La2Ni2O5 [C2/c] was studied in r2SCAN+U, where its conventional cell volume equals 458.3 Å³ and its number of atoms in the cell equals 36.
VCrPt6 [P4/mmm] was studied in MACE-MPA-0 (machine-learned potential), where its conventional cell volume (8 atoms) equals 120.9 Å³.
BeC2O [P-6m2] was studied in PBE, where its conventional cell volume (Z = 1) equals 49.56 Å³ and its volume per atom equals 12.39 Å³.
hexagonal WC was studied in PBEsol, where its conventional cell volume equals 20.64 Å³ and its number of atoms in the cell equals 2.
Within HSE06, NaLiScSbS4 [P2/m] is found to have a conventional cell volume of 161.7 Å³ and a number of formula units Z of 1.
Mg3FeSi2O8 [Pmc21] was studied in PBEsol, where its conventional cell volume equals 293.2 Å³ and its number of atoms in the cell equals 28.
Within r2SCAN+rVV10, Ni2Ag2SnSb [P4mm] is found to have a conventional cell volume of 100.5 Å³, a number of atoms in the cell of 6 and a volume per atom of 16.75 Å³.
hcp Hf [P63/mmc] was studied in r2SCAN, where its conventional cell volume (2 atoms) equals 44.42 Å³ and its volume per atom equals 22.21 Å³.
La6GdSe8 [Fm-3m] was studied in r2SCAN, where its conventional cell volume (Z = 4) equals 1795 Å³.
SrAg6Al4Ge2O12 [Cm] was studied in r2SCAN, where its conventional cell volume (Z = 2) equals 633.5 Å³ and its volume per atom equals 12.67 Å³.
LaSeS [Cm] was studied in PBEsol, where its conventional cell volume (12 atoms) equals 322.6 Å³.
Within r2SCAN+rVV10, BaCuTe2 [P4/nmm] is found to have a conventional cell volume (Z = 2) of 242.8 Å³.
Within PBEsol, TiVMnCu [P4mm] is found to have a conventional cell volume (Z = 1) of 50.46 Å³.
Within r2SCAN, ZrCoGaAl4 [P4/mmm] is found to have a conventional cell volume of 111.0 Å³ and a number of atoms in the cell of 7.
Cs2NiO3 [Immm] was studied in r2SCAN, where its conventional cell volume (Z = 2) equals 250.7 Å³.
AuInO2 [R-3m] was studied in MACE-MPA-0 (machine-learned potential), where its conventional cell volume (hexagonal axes, 12 atoms) equals 186.8 Å³ and its volume per atom equals 15.57 Å³.
Within PET-MAD-S 1.6 (machine-learned potential), In8N7As [Cm] is found to have a conventional cell volume of 538.2 Å³ and a number of atoms in the cell of 32.
Within r2SCAN+D4, Ag3PS4 [P63mc] is found to have a conventional cell volume of 340.0 Å³, a number of atoms in the cell of 16 and a volume per atom of 21.25 Å³.
Within r2SCAN0, Cu4O3 [I41/amd] is found to have a conventional cell volume (28 atoms) of 328.7 Å³ and a volume per atom of 11.74 Å³.
ordered Sn0.5Si0.5C [P-4m2] was studied in PBEsol, where its conventional cell volume (4 atoms) equals 51.53 Å³ and its volume per atom equals 12.88 Å³.
Within PET-OMat-S (machine-learned potential), Fe6As2P [P-6] is found to have a conventional cell volume of 108.4 Å³ and a number of formula units Z of 1.
Within r2SCAN, Mg2Ti3CdC2 [P3m1] is found to have a conventional cell volume of 123.4 Å³ and a number of atoms in the cell of 8.
AgCdSb [F-43m] was studied in r2SCAN+rVV10, where its conventional cell volume equals 284.6 Å³ and its number of atoms in the cell equals 12.
Within PBEsol, V2MoSi [Ama2] is found to have a conventional cell volume of 210.2 Å³, a number of atoms in the cell of 16 and a volume per atom of 13.14 Å³.